Formula  Space group  Method  Wave-like tunneling fraction of the lattice thermal conductivity at 300 K from the Boltzmann transport equation with r2SCAN [%]  Highest-to-lowest directional ratio of lattice thermal conductivity κl at 300 K obtained by solving the BTE with r2SCAN force constants  Worst-direction phonon thermal conductivity kph at 300 K (Boltzmann transport, r2SCAN) [W m⁻¹ K⁻¹]  Average phonon linewidth-to-frequency ratio at 300 K from the Boltzmann transport equation with r2SCAN [%]  Highest principal lattice thermal conductivity (LTC) at 300 K from an r2SCAN phonon BTE calculation [W m⁻¹ K⁻¹]  Phonon MFP at 50% of cumulative κL at 300 K from the Boltzmann transport equation with r2SCAN [nm]
La4O4Se3  Amm2  r2SCAN  5  2.15  2.76  1.8  5.94  25.6